Task: estimate the r2SCAN result for a neutral vanadium monovacancy in alpha-V$_{3}$S (8f position, fractional coordinates 0.36, 0, 0, vanadium-rich environment).
Answer: unrelaxed formation energy E$_{f}$ 1.58 eV and variation of the total magnetic moment 0.0 μ_B

Q: What does r2SCAN give for a neutral barium monovacancy in MgSr$_{2}$BaSi$_{2}$O$_{8}$ (P$\bar{3}$m1, #164) (Ba-rich regime)?
A: The unrelaxed formation energy E$_{f}$ is 11.36 eV.

Task: estimate the r2SCAN result for a neutral aluminum monovacancy in Al$_{2}$Sc$_{5}$Te$_{2}$ (Cmce, #64) (Al-rich regime).
Answer: unrelaxed formation energy E$_{f}$ 2.63 eV and variation of the total magnetic moment 4 μ_B

Task: estimate the r2SCAN result for a neutral molybdenum monovacancy in Chevrel-phase Mo$_{3}$S$_{4}$ (Mo-rich regime).
Answer: unrelaxed formation energy E$_{f}$ 3.03 eV and variation of the total magnetic moment 0.0 μ_B